DFT results

When ZrPt4S7Se3 (P3m1) is calculated with r²SCAN+rVV10, the V/N is 20.1 Å³/atom.

We ran r2SCAN on YFeRhGe2 (I-4m2) (remark: metallic, and in good metals electrons carry most of the heat) and found that its K/G is 2.62, its longitudinal wave speed c_L is 5.03 km/s, its shear-wave speed c_s is 2.53 km/s, its average acoustic velocity is 2.84 km/s, its Debye temperature T_D is 327 K and its κ_min is 0.84 W/m·K.

When tetragonal MnCuAs is calculated with PBEsol, the current-weighted carrier mean free path ℓ (300 K) is 9.2 nm and the absolute spin polarisation of the current is 0.0 %.

When La3Mg7Pd4 (C2/m) is calculated with r2SCAN, the free-carrier plasma energy without interband screening is 3.34 eV, the lowest of the three principal unscreened plasma energies is 2.38 eV, the energy of the lowest-lying plasmon is 11.21 eV, the quasi-static Q_LSPR (−ε_1/ε_2) at 633 nm is 0.72, the solar absorptivity of the opaque material is 33 % and the visible transmittance T_vis at a film thickness of 10 nm is 34 %.

When Ge at the Sn position in amorphous Sn0.3333O0.6667 (mean over sites, Fermi level at the valence band's top, against Ge and grey Sn) is calculated with r2SCAN (remark: the same calculation in HSE06 failed its lab check; a learned potential made the glass), the E_f (q = +1) is -0.07 eV and the E_f (q = 0) is 0.09 eV.

When Co2ZnSi (P4/mmm) is calculated with r2SCAN, the modulus of rigidity (G) is 107 GPa, the elastic modulus is 273 GPa, the Poisson's ratio is 0.27, the ρ_calc is 8.05 g/cc, the bulk modulus of elasticity is 194 GPa and the universal elastic anisotropy index is 0.59.

When a S monovacancy in spinel MgIn2S4 (in the growth regime where the defect forms most readily) is calculated with r²SCAN with HSE06 band edges (remark: further charges may be stable), the formation energy E_f of the defect with charge +2 for a Fermi level at the top of the valence band is -1.87 eV and the formation energy E_f of the defect with charge 0 for a Fermi level at the top of the valence band is 2.06 eV.

Experiment gives Ni on CaO a work of adhesion of 0.697 J/m² (liquid metal, sessile drop). When Ni(001) in contact with rock salt-structured CaO(001) is calculated with r²SCAN+rVV10 (remark: this method failed a lab check: a work of adhesion's change between two substrates), the work of separation is 1.14 J m⁻², the interfacial work of adhesion (bounded above by 2γ of the metal) is 1.14 J m⁻² and the θ_c is 127 °.